Simulation summary

compound	symmetry	case	method	remark	result
VTaO₅	P4/n, no. 85	electrons	HSE06 with spin–orbit coupling	-	thermoelectric power at 300 K and a carrier density of 1e+18 cm⁻³ -566 uV/K; thermoelectric power at 300 K and a carrier density of 1e+19 cm⁻³ -369 uV/K; thermoelectric power at 300 K and a carrier density of 1e+20 cm⁻³ -184 uV/K; thermoelectric power at 300 K and a carrier density of 1e+21 cm⁻³ -50 uV/K
AuAgSe(101̄) slab	P2₁/m, no. 11	-	r²SCAN	-	valence band maximum below the vacuum level 5.35 eV
Rb₂Ge₂S₅	C2/c, no. 15	at 300 K	r²SCAN+rVV10	-	phonon frequency below which 50% of the heat is carried for a grain size of 100 nm 23 cm^-1; phonon frequency below which 90% of the heat is carried for a grain size of 100 nm 75 cm^-1
Sc5TiIn2	Amm2	-	r²SCAN	-	stiffness matrix element C11 148 GPa; stiffness matrix element C12 36.7 GPa; stiffness matrix element C13 34.2 GPa; stiffness matrix element C22 117 GPa; stiffness matrix element C23 53.4 GPa; stiffness matrix element C33 131 GPa
Fe₂NaKCl₈	C2/m, no. 12	-	r²SCAN+U+rVV10	-	energy above the hull (EAH) 25 meV per atom; mass per unit volume 2.23 g cm⁻³
AlIn₂Sb₃	I4̄m2, no. 119	-	r²SCAN+rVV10	-	stiffness matrix element C11 88.7 GPa; stiffness matrix element C12 22.5 GPa; stiffness matrix element C13 38.3 GPa; stiffness matrix element C33 71.8 GPa; stiffness matrix element C44 32.6 GPa; stiffness matrix element C66 17.2 GPa
NiMg₂O₃	Immm, no. 71	-	r²SCAN+U	-	rms vibrational amplitude of O in the a direction at 298 K 0.063 angstrom; root mean square displacement (RMSD) of O along the crystallographic b axis at 298 K 0.063 angstrom; root-mean-square displacement of oxygen along the c axis at 298 K 0.064 angstrom
w-AlN	-	S–Li defect pair (S_N–Li_Al)	HSE06	-	E_bind (energy cost of separating the pair) for Fermi energy at the valence band edge 1.14 eV; E_bind (energy cost of separating the pair) for Fermi energy at mid-gap 1.97 eV; E_bind (energy cost of separating the pair) for Fermi energy at the conduction band edge 1.66 eV; E_bind (energy cost of separating the pair) for neutral pair from neutral constituents 5.67 eV
PtK₂Te₂	Immm, no. 71	-	r²SCAN with spin–orbit coupling	The undoped crystal's own electrons and holes change the coefficient by 10 μV/K or more up to 10¹⁹ per cm³ at 900 K, and the second set's often at heavier doping and lower temperature too. Those values, of which some even have their sign reversed, hang on the gap, and on giving electrons and holes the same relaxation time. r2SCAN usually makes a gap too narrow. HSE06 gives these bands a gap of 1.39 eV	Sa (undoped, 600 K) -518 uV/K; Sa (undoped, 900 K) -333 uV/K; undoped b-axis Seebeck coefficient at 600 K -613 uV/K; undoped b-axis Seebeck coefficient at 900 K -451 uV/K; c-axis Seebeck coefficient αc (undoped, T = 600 K) 707 uV/K; c-axis Seebeck coefficient αc (undoped, T = 900 K) 553 uV/K
Ir₃V₂Nb	P4/mmm, no. 123	-	r²SCAN	-	reflectivity for light of wavelength 450 nm 61 %; reflectivity for light of wavelength 550 nm 60 %; reflectivity for light of wavelength 633 nm 59 %; reflectivity for light of wavelength 650 nm 58 %
In₂Pt	I4/mcm, no. 140	on the lattice of RhIn2	HSE06	doubtful	electronic density of states near the Fermi level (within about 0.2 eV) 0.376 states/eV per atom
C3H10NBr	P21/m	-	r²SCAN with spin–orbit coupling	-	energy separation of the spin-split valence bands 0.00 meV; valence-band spin-splitting strength αv 0.00 eV Å; energy separation of the spin-split conduction bands 0.00 meV; CB spin-splitting coefficient α 0.00 eV Å